{"compound": "tetragonal InPdZrSc", "space_group": "P4mm", "method": "r2SCAN", "Zr quadrupolar coupling magnitude [MHz]": 5.35, "max. NQR freq. (Zr) [MHz]": 1.60, "electric field gradient (EFG) V_zz at palladium nuclei [×10²¹ V/m²]": 1.70, "Pd quadrupolar asymmetry parameter η_Q": 0.00, "Pd quadrupolar coupling magnitude [MHz]": 27.1, "max. NQR freq. (Pd) [MHz]": 8.14}
{"compound": "trigonal MnZnF6", "space_group": "P-31c", "method": "r²SCAN+U", "Mn quadrupolar coupling magnitude [MHz]": 1.90, "max. NQR freq. (Mn) [MHz]": 0.569, "electric field gradient (EFG) V_zz at fluorine nuclei [×10²¹ V/m²]": 16.0, "F quadrupolar asymmetry parameter η_Q": 0.23}